First-principles data

Calculations on trigonal Pb2STe [P3m1] with GGA-PBEsol yield a cell volume V (4 atoms) of 119.2 Å³.
Calculations on orthorhombic Ca2Mn3AgGe4 [C222] with GGA-PBEsol (remark: doubtful) yield a cell volume V of 355.2 Å³, a number of atoms in the cell of 20 and a volume per atom of 17.76 Å³.
Calculations on tetragonal YZrGe [I4/mmm] with PET-MAD-S 1.6 (machine-learned potential) yield a cell volume V of 280.3 Å³ and a number of formula units Z of 4.
With r²SCAN, we obtain for cubic Y4IrAg [F-43m] a cell volume V (96 atoms) of 2470 Å³.
With r²SCAN, we obtain for rhombohedral GdB6O9(OH)3 [R3c] a cell volume V (hexagonal axes, 132 atoms) of 1274 Å³.
With HSE, we obtain for monoclinic BeGaSiN3 [Cc] a cell volume V (24 atoms) of 221.6 Å³.
With r²SCAN+rVV10, we obtain for monoclinic MnSnI4 [C2/m] a cell volume V (12 atoms) of 448.0 Å³.
With MACE-MPA-0 (machine-learned potential), we obtain for hexagonal PbSe [P63/mmc] a cell volume V of 121.9 Å³ and a number of formula units Z of 2.
With revPBE, we obtain for orthorhombic NaAuCl2 [Amm2] (remark: doubtful: it relaxed to a cell whose proportions differ from the given one's by over 8%) a cell volume V of 195.5 Å³ and a number of formula units Z of 2.
With r²SCAN+rVV10, we obtain for orthorhombic BaAgPuS3 [Cmcm] a cell volume V of 592.6 Å³ and a number of atoms in the cell of 24.
Calculations on monoclinic Hf2TiSnS8 [Cm] with PET-MAD-S 1.6+D3(BJ) (machine-learned potential) yield a cell volume V of 522.5 Å³ and a number of formula units Z of 2.
Calculations on A15 Mo3Ge with GGA-PBE yield a cell volume V of 122.2 Å³ and a number of atoms in the cell of 8.
With HSE, we obtain for hexagonal Hf2SiO [P63/mmc] a cell volume V (8 atoms) of 116.1 Å³.
With r²SCAN, we obtain for Gd3RbTl2S6 [C2/m] a cell volume V of 652.8 Å³ and a number of atoms in the cell of 24.
With GGA-PBE, we obtain for monoclinic Zr4Ni2In5 [P2/m] a cell volume V (Z = 1) of 226.8 Å³.
With PET-MAD-S 1.6 (machine-learned potential), we obtain for tetragonal ZrNi2In5 [I4/mmm] a cell volume V of 298.6 Å³, a number of atoms in the cell of 16 and a volume per atom of 18.66 Å³.
With r²SCAN, we obtain for tetragonal ZrCoPd2 [P42/mmc] a cell volume V (Z = 2) of 124.6 Å³.
Calculations on orthorhombic Sr3SnS4 [Cmmm] with r²SCAN+rVV10 yield a cell volume V (16 atoms) of 426.7 Å³ and a volume per atom of 26.67 Å³.
With r²SCAN, we obtain for AgInSnTe3Se [P1] a cell volume V (Z = 1) of 235.5 Å³ and a volume per atom of 33.64 Å³.
With PET-OMat-S (machine-learned potential), we obtain for CsCaSbCl6 [P312] a cell volume V (9 atoms) of 341.2 Å³.
With GGA-PBE, we obtain for hcp Re [P63/mmc] a cell volume V (2 atoms) of 29.90 Å³.
Calculations on tetragonal TaAgGa2 [P4/mmm] with HSE yield a cell volume V (Z = 1) of 64.62 Å³.
Calculations on monoclinic Zr(TeO3)2 [P21/c] with r²SCAN+rVV10 yield a cell volume V (Z = 2) of 301.0 Å³ and a volume per atom of 16.72 Å³.
With r²SCAN+U, we obtain for monoclinic Ca2FeAl2Si3O12(OH) [P21/m] a cell volume V (44 atoms) of 461.6 Å³.